DFT results

monoclinic BaCu8Mg2V6O26 in Pm by hybrid DFT (HSE06) -> calculated band gap 3.02 eV
monoclinic TaMo5 in C2/m by DFT (r2SCAN) -> states at the Fermi level 0.48 per eV per atom
LaFe2C2 in I4/mmm, +4.5% biaxial strain in the (001) plane by MACE-MPA-0 (machine-learned potential) -> lowest optical phonon at the zone centre (negative if imaginary) 83.11 cm⁻¹
TlLaCr2O8 in P4/nnc by r2SCAN shifted to the HSE06 gap -> refractive index at long wavelengths 2.18, electronic permittivity 4.75, refractive index at 589 nm 2.28, birefringence at long wavelengths 0.011, birefringence at 589 nm 0.014, Abbe number 15
MgPdTe in F-43m by r2SCAN+rVV10 -> density 6.75 g/cm³, energy above competing phases 28 meV/atom, cohesive energy 3.66 eV/atom, states at Fermi level 0.03 per eV per atom
Hf3Ru4Al in R-3m by DFT (r2SCAN) (remark: metallic, and in good metals electrons carry most of the heat) -> bulk over shear modulus 2.06, longitudinal sound speed 5.28 km/s, transverse sound speed 2.87 km/s, mean sound speed 3.20 km/s, Debye temperature 378 K, minimum lattice thermal conductivity 0.97 W/(m K)
orthorhombic CuSnIrS4 in Imma by r2SCAN + spin-orbit coupling -> valence spin splitting 0.00 meV, valence spin splitting coefficient α 0.00 eV Å, conduction spin splitting 0.00 meV, conduction spin splitting coefficient α 0.00 eV Å
tetragonal TmFe2B2 in I4/mmm by DFT (r2SCAN) -> shear modulus 101 GPa, Young's modulus 257 GPa, Poisson ratio 0.27, density 8.97 g/cm³, hydrostatic bulk modulus 182 GPa, universal anisotropy index 3.1